Simulation summary

According to r2SCAN on a learned potential's paths, Si vacancy (V(Si)) diffusion in diamond cubic elemental silicon (path: the easiest) has a migration barrier of 0.45 eV.